First-principles data

| Compound | Symmetry | Functional | Result |
|---|---|---|---|
| BaAgO2 | P4/mmm | r²SCAN | a 4.272 Å; c lattice constant 3.670 Å; theoretical density 6.873 g/cm3; avg. NN distance rNN 2.306 Å; average distance from O to its 2 nearest neighbors 2.136 Å |
| KLi2Ga2Ge2 | R-3m | r²SCAN | Drude plasma energy ħΩ_p 2.39 eV; root mean square (RMS) electron velocity on the Fermi surface 4.94 ×10⁵ m/s; resistivity–mean free path product (ρλ) 46.2 ×10⁻¹⁶ Ω m²; minimum plasma frequency 1.53 eV; maximum plasma frequency 2.72 eV; best-axis ρλ 38.2 ×10⁻¹⁶ Ω m² |